Computed values

Within PET-OMAD-S (machine-learned potential), the calcium platinum boride CaPt3B [P4mm] is found to have a conventional cell volume of 77.18 Å³ and a number of atoms in the cell of 5.
Within PBEsol, MoNi intermetallic [Pmma] is found to have a conventional cell volume of 50.76 Å³, a number of atoms in the cell of 4 and a volume per atom of 12.69 Å³.
Within PBE, the titanium tantalum silicide TiTaSi4 [F222] is found to have a conventional cell volume (24 atoms) of 346.9 Å³.
Within r²SCAN, ordered In0.375Ga0.125Al0.5 [Pm] is found to have a conventional cell volume of 162.2 Å³ and a number of atoms in the cell of 8.
Within PBEsol, CaPd5 [F-43m] is found to have a conventional cell volume of 402.1 Å³ and a number of atoms in the cell of 24.
Within HSE06, the yttrium silver sulfide YAgS2 [I41md] is found to have a conventional cell volume (Z = 4) of 353.3 Å³.
Within r2SCAN+D3(BJ)-ATM, CsTiO6Cl [P312] is found to have a conventional cell volume (9 atoms) of 137.7 Å³.
Within r²SCAN, V2Co9Ni intermetallic [P4/mmm] is found to have a conventional cell volume (Z = 1) of 130.2 Å³.
GeSnO4 [Cmmm] was studied in SevenNet-l3i5 (machine-learned potential), where its conventional cell volume equals 133.8 Å³ and its number of formula units Z equals 2.
cubic lithium antimonide was studied in r²SCAN, where its conventional cell volume (Z = 4) equals 280.5 Å³ and its volume per atom equals 17.53 Å³.
Hg8N4I3Cl [P-3m1] was studied in SOGGA, where its conventional cell volume equals 439.0 Å³ and its number of formula units Z equals 1.
Within r²SCAN, strontium stannate [Cmcm] is found to have a conventional cell volume (Z = 4) of 264.7 Å³ and a volume per atom of 13.24 Å³.
the cadmium hafnium oxide Cd2Hf3O8 [C2/m] was studied in PET-OMat-S (machine-learned potential), where its conventional cell volume (Z = 2) equals 372.6 Å³.
Within PET-MAD-S 1.6 (machine-learned potential), NaCl-type gallium(III) phosphide is found to have a conventional cell volume of 133.5 Å³, a number of atoms in the cell of 8 and a volume per atom of 16.69 Å³.
ScZrCu2 intermetallic [Fm-3m] was studied in r²SCAN, where its conventional cell volume (Z = 4) equals 273.9 Å³.
Within r2SCAN+D4+SOC, HAlO2 [Pmn21] is found to have a conventional cell volume (8 atoms) of 55.94 Å³ and a volume per atom of 6.992 Å³.
Within PBEsol, aluminum antimonide [F-43m] is found to have a conventional cell volume (Z = 4) of 233.2 Å³.
AlB2-type magnesium diboride [P6/mmm] was studied in SCAN, where its conventional cell volume equals 28.52 Å³, its number of formula units Z equals 1 and its volume per atom equals 9.507 Å³.
W4Ti intermetallic [R-3m] was studied in PET-OMAD-S (machine-learned potential), where its conventional cell volume (hexagonal axes) equals 234.1 Å³ and its number of atoms in the cell equals 15.
Tl2HgSiSe4 [I-42m] was studied in r²SCAN, where its conventional cell volume (16 atoms) equals 443.4 Å³.
Within r2SCAN+rVV10, Rb2Na2BaBi2 intermetallic [R-3m] is found to have a conventional cell volume (hexagonal axes) of 814.8 Å³ and a number of atoms in the cell of 21.
Within GFN1-xTB (tight binding), Ga3AlN4 [P-43m] is found to have a conventional cell volume of 102.0 Å³ and a number of atoms in the cell of 8.
Within GFN1-xTB (tight binding), Ga2PAs [P3m1] is found to have a conventional cell volume of 92.70 Å³ and a number of formula units Z of 1.
Within SevenNet-0 (machine-learned potential), the lanthanum copper germanide LaCu2Ge2 [I4/mmm] is found to have a conventional cell volume (Z = 2) of 183.7 Å³.